Computed values

formula & symmetry & functional & remark & net magnetic moment [μB/formula unit] \\
\hline
Mg4MnO6 & R-3c & PBE+U & - & 0.00 \\
HfHgN$_{2}$ & R$\bar{3}$m & r2SCAN+rVV10 & - & 0.00 \\
HfZr2 & P6/mmm & r2SCAN & - & 0.00 \\
1:2 ordered perovskite Nb$_{2}$CoBa$_{3}$O$_{9}$ & - & v2-sregTM & other calculations of this phase find no net moment & 3.00 \\